DFT results

crystal & space group & functional & remark & M$_{tot}$ [μB per formula unit] \\
\hline
PbZrO$_3$ (lead(II) zirconate) & P2$_1$/c & HSE & - & 0.00 \\
Sr$_2$Nb$_2$O$_7$ (strontium pyroniobate) & P2$_1$ & r²SCAN & - & 0.00 \\
InNbO3 & R3m & r²SCAN & - & 0.00 \\
ZrNi$_3$Ga$_2$ & P6/mmm & r²SCAN & - & 0.2 \\
Sm4N2S3 & C2/m & GGA-PBE & 4f moments left out & 0.00 \\
K2PdF6 & P-3m1 & r²SCAN+rVV10 & - & 0.00 \\
Na$_3$ScPu$_2$Se$_6$ & C2/m & r²SCAN+rVV10 & - & 10.00 \\
Mn$_4$Fe$_4$PdPtNi$_2$ & Cm & r²SCAN & another spin order may be lower & 26.65 \\
Ba$_4$MgSi$_2$N$_6$ & Fddd & HSE & - & 0.00 \\
BaSiN$_2$ & Cmce & r²SCAN+rVV10 & - & 0.00 \\
HgZn$_3$Se$_3$S & R3m & r²SCAN & - & 0.00 \\
HfFeB$_2$ & Pnma & r²SCAN & - & 1.78 \\
Ni$_2$Pd$_3$ & I4/mmm & r²SCAN & - & 2.9 \\
Ga2B & C2/c & r²SCAN & - & 0.00 \\
Ta$_8$Rh & I4/mmm & r²SCAN & - & 0.00 \\
YbCoGa$_5$ & P4/mmm & r²SCAN & - & 0.00 \\
DyUN$_2$ & R-3m & r²SCAN & 4f moments left out & 0.00 \\
FeCo5Ni2 & I4/mmm & r²SCAN & - & 13.42 \\
CsClF & I4/mmm & r²SCAN+rVV10 & - & 0.00 \\
molysite (FeCl3) & R-3 & DFT-LDA & - & 0.00 \\
NaTa12Nb4W5TeSe & Amm2 & r²SCAN & - & 0.00 \\
Ni$_6$GaAl & P4/mmm & r²SCAN & - & 1.83 \\
CsVTeO$_6$ & Ima2 & r²SCAN & - & 0.00 \\
MnIr6Ga5 & Immm & r²SCAN & - & 0.00 \\